First-principles data

the Boltzmann equation for a metal (on r²SCAN's electron-phonon coupling, with PBEsol's spin-orbit correction) gives cubic La3SnO (Pm-3m) an electron mean free path λ (300 K) of 2.7 nm, an electron-phonon resistivity ρe-ph at T = 300 K of 43.87 uOhm cm, a line resistivity at 8 nm linewidth and 300 K (square cross-section, r2SCAN with any spin-orbit coupling correction) of 52.8 uOhm cm, a Drude relaxation time at 300 K (r2SCAN, with any spin-orbit correction) of 5.1 fs, a r2SCAN electrical resistivity anisotropy ratio (max/min, including any SOC correction) of 1.00 and a lowest principal value of ρe-ph at 300 K from r2SCAN with any correction for spin-orbit interaction of 43.87 uOhm cm. phonons alone in PBEsol, at 300 K predicts that B2 DyAl has an electron mean free path λ (300 K) of 10.3 nm.